First-principles data

* HfFe$_3$Ag$_2$As$_4$ (space group P2$_1$/m, No. 11): r2SCAN+rVV10 (remark: the magnetic order is undecided) total magnetization per formula unit 2.73 μB
* Hf$_6$TiN$_8$ (space group Fm-3m, No. 225): r2SCAN total magnetization per formula unit 0.00 μB